First-principles data

NaAuGe (space group No. 62) (spin-orbit: if heavy) was studied in the Boltzmann equation for a metal (r²SCAN, scaled by Ziman's formula, with PBEsol's spin-orbit correction), where its phonon-limited resistivity at 77 K from the Ziman formula (r2SCAN, including any spin-orbit correction) equals 5.55 μΩ-cm.